{"compound": "Y2Ti3Mo5O24", "space_group": "P1", "method": "r2SCAN+rVV10", "unit cell volume (Z = 1) [Å³]": 441.3}
{"compound": "ordered AlAs0.75P0.25", "space_group": "P3m1, trigonal", "method": "DFT (PBEsol)", "unit cell volume (8 atoms) [Å³]": 178.2}
{"compound": "BaSrPtGe", "space_group": "R3m", "method": "DFT-LDA", "unit cell volume (hexagonal axes, 12 atoms) [Å³]": 392.5}
{"compound": "Cu3Ni2Pd4", "space_group": "C2/m, monoclinic", "method": "r2SCAN meta-GGA", "unit cell volume [Å³]": 466.6, "number of formula units Z": 4}